First-principles data

CaNb3O6 (Immm)
functional: WC
near-Fermi-level density of states (DOS, window half-width ≈ 0.4 eV): 0.409 states/eV per atom

Cu₃Au(111)/Ti-ended Ti₂SC(0001)
functional: r2SCAN+rVV10
work of separation W_sep: 4.04 J/m²
work of adhesion (lesser of the work of separation and twice the metal surface energy): 3.26 J/m²
wetting angle θ: 0 deg
equilibrium interfacial distance d0: 2.30 Å

MnFeIr4Ga2 (P4/mmm)
functional: r²SCAN
bulk modulus B0: 248 GPa

tetragonal La₂MoO₆ (I4̄2m, no. 121), negative charge carriers (e⁻)
functional: r2SCAN+SOC
Seebeck coefficient at 600 K and a carrier concentration of 1e+18 cm⁻³: -828 μV/K
Seebeck coefficient at 600 K and a carrier concentration of 1e+19 cm⁻³: -630 μV/K
Seebeck coefficient at 600 K and a carrier concentration of 1e+20 cm⁻³: -432 μV/K
Seebeck coefficient at 600 K and a carrier concentration of 1e+21 cm⁻³: -232 μV/K

La3Ni4P4 (Immm)
functional: r²SCAN
first-stage gravimetric Mg uptake capacity: 6.3 %

ScPt6Al (P4/mmm)
functional: r²SCAN
second-order elastic constant C11: 321 GPa
second-order elastic constant C12: 187 GPa
second-order elastic constant C13: 188 GPa
second-order elastic constant C33: 326 GPa
second-order elastic constant C44: 115 GPa
second-order elastic constant C66: 110 GPa

K2U2NpS6 (C2/m)
functional: r2SCAN+rVV10
magnetic moment on the uranium atom: 2.28 μ_B
magnetic moment on the neptunium atom: 3.58 μ_B

rhombohedral RbOsF₆ (R3̄m, no. 166)
functional: GGA-PBEsol
cell volume per atom: 16.9 Å³/atom

hexagonal BaPtZn (P6₃/mmc, no. 194)
functional: r²SCAN
a: 4.433 Å
lattice parameter c: 18.38 Å

tetragonal Ba₃Gd₂O₇ (I4/mmm, no. 139)
functional: r²SCAN
wavelength of the reflectance dip: 490 nm
R_min at the reflectivity dip: 3 %

tetragonal Hf₃FeRh₂ (P4/mmm, no. 123)
functional: r²SCAN
ΔEf: -0.69 eV/atom

orthorhombic HfZr₄ (Immm, no. 71)
functional: GGA-PBEsol
minimum optical phonon frequency ω_min at the Γ point (imaginary modes negative): 73.72 cm-1

tetragonal SrPd₉Al₂ (I4₁/amd, no. 141)
functional: r²SCAN
absorptive part ε2 of the interband dielectric function averaged from 800 to 2500 nm: 26

hexagonal La₂Zn₆Ge₃ (P6̄2m, no. 189)
functional: r²SCAN
second-order elastic constant C11: 163 GPa
second-order elastic constant C12: 43.3 GPa
second-order elastic constant C13: 44.5 GPa
second-order elastic constant C33: 149 GPa
second-order elastic constant C44: 56.2 GPa

hexagonal Sc₂Cu₃Si (P6₃/mmc, no. 194)
functional: r²SCAN
cell volume per atom: 14.7 Å³/atom

monoclinic Ac₂NSBr (C2/m, no. 12)
functional: r2SCAN+rVV10
b-axis hole effective mass: 0.76 mₑ
mh* (3° from a): 10 mₑ